## CaPd9Sb2 [P4/mmm]
r²SCAN results
energy above hull: 39 meV/atom
cohesive energy: 4.11 eV/atom
states at Fermi level: 0.29 per eV per atom
unenhanced Sommerfeld coefficient: 8.2 mJ/(mol K²)
density: 10.41 g/cm³
formation energy with spin-orbit coupling: -0.434 eV/atom

## LaNi9Ge2 [I41/amd]
r²SCAN results
energy above hull: 8 meV/atom
cohesive energy: 4.76 eV/atom
states at Fermi level: 0.58 per eV per atom
unenhanced Sommerfeld coefficient: 16.3 mJ/(mol K²)
density: 8.80 g/cm³

## Mg2Ni3Rh [P63/mmc]
r²SCAN results
energy above hull: 0.0 meV/atom
cohesive energy: 4.05 eV/atom
states at Fermi level: 0.50 per eV per atom
unenhanced Sommerfeld coefficient: 7.02 mJ/(mol K²)
density: 6.73 g/cm³

## Ag3In5 [P63/mcm]
r²SCAN results
energy above hull: 109 meV/atom
cohesive energy: 2.53 eV/atom
states at Fermi level: 0.30 per eV per atom
unenhanced Sommerfeld coefficient: 5.68 mJ/(mol K²)
density: 8.24 g/cm³

## Rb3Ce2ThTe6 [C2/m]
r2SCAN+rVV10 results
energy above hull: 12 meV/atom
cohesive energy: 4.28 eV/atom
states at Fermi level: 0.77 per eV per atom
unenhanced Sommerfeld coefficient: 21.7 mJ/(mol K²)
density: 5.40 g/cm³
formation energy with spin-orbit coupling: -1.563 eV/atom

## Sr4Pd4Si3 [C2/c]
r²SCAN results
energy above hull: 43 meV/atom
cohesive energy: 4.15 eV/atom
states at Fermi level: 0.40 per eV per atom
unenhanced Sommerfeld coefficient: 10.2 mJ/(mol K²)
density: 5.76 g/cm³

## Ba4AlGe3 [Pmm2]
r²SCAN results
energy above hull: 33 meV/atom
cohesive energy: 3.54 eV/atom
states at Fermi level: 0.28 per eV per atom
unenhanced Sommerfeld coefficient: 5.28 mJ/(mol K²)
density: 4.82 g/cm³

## ScZrAl2 [Pmma]
r²SCAN results
energy above hull: 36 meV/atom
cohesive energy: 4.70 eV/atom
states at Fermi level: 0.60 per eV per atom
unenhanced Sommerfeld coefficient: 5.68 mJ/(mol K²)
density: 4.08 g/cm³